Simulation summary

PuTa2O7 (space group C2/m) was studied in r2SCAN+U, where its NN Ta–O separation equals 1.92 Å and its NN Pu–O separation equals 2.32 Å.
the yttrium bismuth telluride Y₃Bi₂Te (space group Immm) was studied in r2SCAN+rVV10, where its NN Y–Bi separation equals 3.11 Å and its NN Y–Te separation equals 3.12 Å.
TbBi (space group Fm-3m) was studied in r2SCAN+rVV10, where its NN Tb–Bi separation equals 3.15 Å.
Cs4TlCl6 (space group R-3) was studied in r2SCAN+rVV10, where its NN Tl–Cl separation equals 2.63 Å and its NN Cs–Cl separation equals 3.36 Å.